First-principles data

Calculations on the 99Ru Mössbauer parameters of P7Ru12Zn2 in P-6 with r²SCAN yield a mean isomer shift against Ru metal of -0.51 mm/s. With r²SCAN, we obtain for the 99Ru Mössbauer spectrum of RuSbTe in P21 a mean isomer shift against Ru metal of -0.55 mm/s. Calculations on the 99Ru Mössbauer spectrum of Ti2Ru5AlB2 in P4/mbm with r²SCAN yield a mean isomer shift against Ru metal of -0.17 mm/s. Calculations on the 99Ru Mössbauer spectrum of Sc2WRu3 in Cmmm with r²SCAN yield a mean isomer shift against Ru metal of -0.06 mm/s.